First-principles data

BaSrSn (No. 216) | AM05 | unit cell volume: 542.7 Å³ | number of atoms in the cell: 12
TlLaTe4 (No. 125) | r²SCAN+rVV10 | unit cell volume (12 atoms): 417.7 Å³
NiPtS2 (No. 6) | r²SCAN+rVV10 | unit cell volume: 250.9 Å³ | number of formula units Z: 4 | volume per atom: 15.68 Å³
Bi2ScFeO6 (No. 8) | DFT (PBE) | unit cell volume: 295.4 Å³ | number of formula units Z: 2
Y6Pt2Al (Immm) | DFT (r2SCAN) | unit cell volume: 949.3 Å³ | number of atoms in the cell: 36 | volume per atom: 26.37 Å³
Al7P5Sb2 (R3m) | DFT (PBEsol) | unit cell volume (hexagonal axes): 955.7 Å³ | number of atoms in the cell: 42
RbLiHgF6 (P312) | HSE03 | unit cell volume: 159.6 Å³ | number of formula units Z: 1 | volume per atom: 17.73 Å³
chromium tantalate (No. 31) | DFT (PBEsol) | unit cell volume: 141.4 Å³ | number of formula units Z: 2
Fe4N (Pm-3m) | DFT (PBEsol) (remark: doubtful) | unit cell volume (5 atoms): 50.64 Å³
MgZnO2 (No. 141) | DFT (r2SCAN) | unit cell volume: 152.2 Å³ | number of formula units Z: 4 | volume per atom: 9.515 Å³
TaTi3 (No. 225) | MACE-MPA-0 (machine-learned potential) | unit cell volume (16 atoms): 275.0 Å³
ordered Mg0.4Cd0.4Zn0.2Te (No. 160) | DFT (PBEsol) | unit cell volume (hexagonal axes): 978.2 Å³ | number of atoms in the cell: 30 | volume per atom: 32.61 Å³
LuCo (P21/m) | DFT (r2SCAN) | unit cell volume: 73.56 Å³ | number of atoms in the cell: 4 | volume per atom: 18.39 Å³
CuBOSe (No. 9) | DFT (PBEsol) | unit cell volume: 203.1 Å³ | number of atoms in the cell: 16 | volume per atom: 12.70 Å³
ordered Sn0.5Si0.25Ge0.25O2 (No. 71) | MACE-MPA-0 (machine-learned potential) | unit cell volume: 512.3 Å³ | number of atoms in the cell: 48 | volume per atom: 10.67 Å³
LaRh (Cmcm) | DFT (LDA) | unit cell volume: 175.7 Å³ | number of atoms in the cell: 8 | volume per atom: 21.96 Å³